DFT results

When HfMoN2 [P-6m2] is calculated with PBEsol, the conventional cell volume is 42.18 Å³ and the number of atoms in the cell is 4.
When RbMgCsF4 [I4mm] is calculated with PBEsol, the conventional cell volume (14 atoms) is 241.9 Å³.
When Cu6GaSb [Pmm2] is calculated with r²SCAN, the conventional cell volume is 106.5 Å³ and the number of atoms in the cell is 8.
When Cd2AlO4 [Fd-3m] is calculated with PET-OMat-S (machine-learned potential), the conventional cell volume (Z = 8) is 720.6 Å³ and the volume per atom is 12.87 Å³.
We ran r²SCAN on Sc2CdN [Cmcm] and found that its conventional cell volume (Z = 4) is 264.2 Å³.
We ran PBEsol on FeCo2PdB4 [Pm] and found that its conventional cell volume is 65.58 Å³ and its number of formula units Z is 1.
When Na12Zn2SeS7 [P3m1] is calculated with PET-OMat-S (machine-learned potential), the conventional cell volume is 491.2 Å³ and the number of formula units Z is 1.
We ran PBE on Sr2ZrSnO6 [Fm-3m] and found that its conventional cell volume is 566.4 Å³ and its number of atoms in the cell is 40.
We ran vdW-DF3-opt2 on SbS [P-3m1] and found that its conventional cell volume (Z = 6) is 304.4 Å³.
When Li2AlTaO5 [P4/nmm] is calculated with r²SCAN+D4, the conventional cell volume is 193.5 Å³ and the number of formula units Z is 2.
We ran r²SCAN on Zr5O4N4 [F-43m] and found that its conventional cell volume is 763.4 Å³ and its number of formula units Z is 4.
When CdHgZnSe3 [Cm] is calculated with HSE06, the conventional cell volume (Z = 2) is 324.5 Å³.
When HfAuCuZn [F-43m] is calculated with PET-OMat-S (machine-learned potential), the conventional cell volume (Z = 4) is 261.8 Å³.
We ran r²SCAN on RbC2O2 [C2/m] (remark: doubtful: it relaxed to a cell whose proportions differ from the given one's by over 8%) and found that its conventional cell volume is 327.4 Å³ and its number of atoms in the cell is 20.
When matlockite-type gadolinium oxychloride is calculated with HSE06, the conventional cell volume (Z = 2) is 108.3 Å³ and the volume per atom is 18.06 Å³.
We ran HSE06 on Li2InICl2 [I-42m] and found that its conventional cell volume (Z = 4) is 653.5 Å³.
When BeNa2SiSe4 [I-4] is calculated with LDA, the conventional cell volume (Z = 2) is 355.6 Å³.
We ran PBEsol on thortveitite-type indium disilicate and found that its conventional cell volume is 264.5 Å³ and its number of formula units Z is 2.
We ran r²SCAN+rVV10 on Mg3O2Se [Cmcm] and found that its conventional cell volume is 1339 Å³, its number of formula units Z is 16 and its volume per atom is 13.95 Å³.
We ran r²SCAN on Nb5W3 [P4/mmm] and found that its conventional cell volume (Z = 1) is 136.8 Å³.
We ran HSE06 on Ag2CdSiS3Te [Cm] and found that its conventional cell volume is 392.3 Å³ and its number of formula units Z is 2.
When Ca2IrH5 [I4mm] is calculated with PBEsol, the conventional cell volume (16 atoms) is 183.0 Å³.
We ran PBE on half-Heusler YPdSb and found that its conventional cell volume (Z = 4) is 288.1 Å³ and its volume per atom is 24.01 Å³.
We ran PBEsol on YNb5VSn6 [Cmm2] and found that its conventional cell volume is 534.8 Å³ and its number of formula units Z is 2.